Calculated properties

- Cd2Sn2GeO8 (#12): r²SCAN cell volume V 356.6 Å³, number of formula units Z 2
- Be15Sn16CP32 (P-4): r²SCAN cell volume V (64 atoms) 1261 Å³
- ZnHg3S4 (#38): PBEsol cell volume V 381.2 Å³, number of formula units Z 2
- Y2Au2Te (#187): PBEsol cell volume V (5 atoms) 128.6 Å³
- LaNi2PbSi (#107): PBE cell volume V 195.0 Å³, number of atoms in the cell 10, volume per atom 19.50 Å³
- Cr7C3 (Pnma): optB88-vdW cell volume V 375.2 Å³, number of formula units Z 4
- AuGaAl (#216): SevenNet-l3i5 (machine-learned potential) cell volume V 230.5 Å³, number of formula units Z 4, volume per atom 19.21 Å³
- Ca3Be4Zn2As6 (P-3m1): r²SCAN+rVV10 cell volume V 278.7 Å³, number of formula units Z 1, volume per atom 18.58 Å³